DFT-PBEsol predicts that HgZnSeTe (R3m) has a unit-cell volume (hexagonal axes) of 340.2 Å³ and a number of formula units Z of 3.
DFT-PBEsol gives Mg2LaNbO6 (C2/m) a unit-cell volume (20 atoms) of 266.9 Å³ and a volume per atom of 13.34 Å³.
DFT-PBE gives tetragonal PbSrZr2O6 (No. 99) a unit-cell volume (10 atoms) of 147.9 Å³ and a volume per atom of 14.79 Å³.
DFT-PBEsol predicts that CaMgTi4O8 (Amm2) has a unit-cell volume (28 atoms) of 282.2 Å³.
SevenNet-0 (machine-learned potential) predicts that orthorhombic Mg3CdH6F2 (No. 38) has a unit-cell volume of 273.2 Å³, a number of formula units Z of 2 and a volume per atom of 11.38 Å³.
r²SCAN+rVV10 gives RaBaCuScO3Te (P4/nmm) a unit-cell volume (Z = 2) of 311.5 Å³.
DFT (r2SCAN) gives tetragonal Ti2AuAl (No. 139) a unit-cell volume (8 atoms) of 129.3 Å³.
DFT (r2SCAN) gives tetragonal Cr3Ru (No. 123) a unit-cell volume (4 atoms) of 51.84 Å³.
hybrid DFT (HSE06) gives CsKI2O6 (Pm) a unit-cell volume (10 atoms) of 195.4 Å³ and a volume per atom of 19.54 Å³.
DFT (r2SCAN) predicts that hexagonal AuSb (No. 194) has a unit-cell volume of 94.84 Å³ and a number of formula units Z of 2.
r²SCAN+U+rVV10 predicts that orthorhombic MnF4 (No. 64) has a unit-cell volume (Z = 4) of 223.0 Å³.
DFT (r2SCAN) gives monoclinic LiTaO3 (No. 12) a unit-cell volume of 479.2 Å³ and a number of formula units Z of 8.
r²SCAN+rVV10 gives cubic CaYCuSi (No. 216) a unit-cell volume of 342.6 Å³, a number of atoms in the cell of 16 and a volume per atom of 21.41 Å³.
GFN1-xTB (tight binding) gives rhombohedral ordered Ge0.5Si3.5C (No. 160) a unit-cell volume (hexagonal axes) of 537.5 Å³ and a number of atoms in the cell of 30.
r²SCAN+rVV10 predicts that antifluorite Be2C has a unit-cell volume of 80.52 Å³ and a number of atoms in the cell of 12.
r²SCAN+rVV10 gives Sc6WO12 (R-3) a unit-cell volume (hexagonal axes) of 640.7 Å³ and a number of atoms in the cell of 57.
DFT-PBEsol predicts that monoclinic PtSbAs (No. 14) has a unit-cell volume (12 atoms) of 250.8 Å³.
DFT-PBE gives Cd4Se3S (Pm-3m) a unit-cell volume of 183.8 Å³ and a number of formula units Z of 1.
SevenNet-0 (machine-learned potential) predicts that orthorhombic Cu2CdSnS2Se2 (No. 42) has a unit-cell volume of 752.3 Å³, a number of formula units Z of 4 and a volume per atom of 23.51 Å³.
DFT (LDA) predicts that monoclinic Ba2CaPbTe4 (No. 10) has a unit-cell volume (8 atoms) of 286.5 Å³.
DFT (r2SCAN) predicts that orthorhombic Ba3Al12Se20 (No. 31) has a unit-cell volume of 1873 Å³ and a number of formula units Z of 2.
DFT (r2SCAN) gives orthorhombic CuAuSn8 (No. 21) a unit-cell volume of 494.8 Å³ and a number of atoms in the cell of 20.
DFT (r2SCAN) predicts that trigonal SrLaAg2P2 (No. 164) has a unit-cell volume of 137.9 Å³ and a number of atoms in the cell of 6.
DFT (r2SCAN) predicts that YCo4In (F-43m) has a unit-cell volume of 356.2 Å³ and a number of formula units Z of 4.
PET-OMAD-S (machine-learned potential) predicts that trigonal Ta3Nb2VN6 (No. 150) has a unit-cell volume (12 atoms) of 131.8 Å³.
DFT-PBEsol predicts that orthorhombic ZrTi3Co4Ni4Zn4 (No. 23) has a unit-cell volume of 392.6 Å³, a number of atoms in the cell of 32 and a volume per atom of 12.27 Å³.
DFT (r2SCAN) predicts that monoclinic Zr4AsTe5 (No. 12) has a unit-cell volume of 571.2 Å³, a number of formula units Z of 2 and a volume per atom of 28.56 Å³.
vdW-DF3-opt1 gives tetragonal BaZn3Al4 (No. 123) a unit-cell volume of 159.0 Å³ and a number of atoms in the cell of 8.
vdW-DF gives SrLaIr (Cmcm) a unit-cell volume (Z = 4) of 400.7 Å³.
PBE+D3(BJ) predicts that hexagonal ordered WS0.5Se1.5 (No. 187) has a unit-cell volume (12 atoms) of 230.7 Å³ and a volume per atom of 19.23 Å³.
DFT (LDA) predicts that hexagonal WPd3 (No. 194) has a unit-cell volume of 114.3 Å³ and a number of formula units Z of 2.
DFT (r2SCAN) gives tetragonal ZnSnBi2 (No. 122) a unit-cell volume of 555.2 Å³ and a number of formula units Z of 4.